DFT results

r2SCAN+rVV10 gives jacutingaite-type HgPd$_2$Se$_3$ a volume of 20.7 Å^3/atom.